First-principles data

DFT-r2SCAN gives Co4Ni15Pt (P4/mmm) a unit cell volume (20 atoms) of 217.8 Å³.
r2SCAN+D3 predicts that tetragonal tungsten monoboride has a unit cell volume of 163.7 Å³, a number of atoms in the cell of 16 and a volume per atom of 10.23 Å³.
DFT-r2SCAN gives Ba(IO3)2 (barium iodate) (P-3) a cell volume V (9 atoms) of 170.1 Å³.
BLYP gives purple plague (Al2Au) (Fm-3m) a unit-cell volume of 237.8 Å³ and a number of atoms in the cell of 12.
PET-OMAD-S (machine-learned potential) gives Al2C3N3Ti8 (P3m1) a unit cell volume (16 atoms) of 182.8 Å³.
r2SCAN+rVV10 gives La2Ni2Au (Cmmm) a unit cell volume (10 atoms) of 210.7 Å³.
r2SCAN+rVV10 predicts that AuCuNa2O4 (P2/c) has a volume of the conventional unit cell of 195.0 Å³, a number of atoms in the cell of 16 and a volume per atom of 12.19 Å³.
DFT-PBEsol gives Pt10SnGe (P-1) a cell volume of 184.7 Å³ and a number of atoms in the cell of 12.
PET-OMAD-S (machine-learned potential) gives Ag5AsBr2 (R-3m) a unit cell volume (hexagonal axes, Z = 3) of 529.2 Å³.
DFT-r2SCAN gives K2Nb3O9Sn (P3m1) a unit cell volume of 195.9 Å³ and a number of formula units Z of 1.
DFT-r2SCAN predicts that Mn6Sn2C (Fm-3m) has a volume of the conventional unit cell of 533.5 Å³ and a number of atoms in the cell of 36.
DFT-r2SCAN gives Hf3MgN4 (Pm-3m) a volume of the conventional unit cell of 90.08 Å³ and a number of atoms in the cell of 8.